DFT results

With GGA-PBE, we obtain for Eu9MgB20O41S2 (P63/m) a volume of the conventional unit cell of 1524 Å³ and a number of atoms in the cell of 146.

Calculations on Se₄Sn₃Te₂ (#156) with rev-vdW-DF2 yield a unit cell volume (9 atoms) of 256.3 Å³.

Calculations on KMgAs (P4/nmm) with PET-OMat-S (machine-learned potential) yield a volume of the conventional unit cell of 165.1 Å³ and a number of formula units Z of 2.

Calculations on Cu₄ZnZr (#216) with HSE yield a unit-cell volume (24 atoms) of 334.2 Å³.